r2SCAN meta-GGA predicts that Ga2Ge [Pmna] has a net magnetic moment of 0.00 μB/formula unit. r²SCAN+rVV10 predicts that OsSbS [P21/c] has a total magnetic moment of 0.00 μB per formula unit. r²SCAN+rVV10 predicts that Cd2SiS4 [I-42m] has a magnetic moment of 0.00 μB per formula unit. PBE+U predicts that NiTlSbO4 [R-3] has a magnetic moment of 0.00 μB per formula unit. DFT (PBEsol) predicts that NiCo5Ge3 [P63/mcm] (remark: another spin order may be lower) has a total magnetic moment per formula unit of 1.71 μB. DFT (PBE) predicts that Mg2VNi3Sb3 [I-4m2] has a total magnetic moment of 0.00 μB per formula unit. r²SCAN+rVV10 gives Nb5S8 [P312] (remark: the magnetic order is undecided) a magnetic moment per formula unit of 0.38 μB. r2SCAN meta-GGA predicts that Ta2CrFe [P4/mmm] (remark: doubtful: the run may have ended in a false, metastable or unconverged electronic or spin state; other calculations of this phase find no net moment) has a total magnetic moment of 0.96 μB per formula unit. r2SCAN meta-GGA predicts that FeMo3S4 [P-1] has a magnetic moment of 0.00 μB/formula unit. r²SCAN+U gives RbFeO2 [Fd-3m] a magnetic moment of 0.00 μB/formula unit. r²SCAN+SOC gives RbCeSe2 [R-3m] (remark: other calculations of this phase find no net moment) a total magnetic moment of 0.99 μB/formula unit. r²SCAN+rVV10 gives BaPbTe [P4/nmm] a magnetic moment of 0.00 μB per formula unit. r²SCAN+U predicts that ZnSc2CrO6 [P21/c] has a net magnetic moment of 0.00 μB/formula unit. HSE06 hybrid DFT predicts that KSrCl3 [P3m1] has a magnetic moment per formula unit of 0.00 μB. r2SCAN meta-GGA gives Mn5B16 [P2/m] (remark: the magnetic order is undecided) a net moment of 0.35 μB/formula unit. r2SCAN meta-GGA predicts that Sc3CO2 [Immm] has a M_tot per f.u. of 0.00 Bohr magnetons.